Simulation summary

- MoRu (space group Pmma): DFT-PBEsol unit cell volume 57.35 Å³, number of atoms in the cell 4
- rhombohedral Y3VO6 (space group R3): r²SCAN+D3(BJ)-ATM unit cell volume (hexagonal axes, Z = 3) 393.3 Å³
- tetragonal ordered Mo0.5W0.5O2 (space group P4/mmm): SevenNet-l3i5 (machine-learned potential) unit cell volume 65.61 Å³, number of atoms in the cell 6
- orthorhombic CdCuMg2O4 (space group Pmm2): rev-vdW-DF2 unit-cell volume 97.13 Å³, number of atoms in the cell 8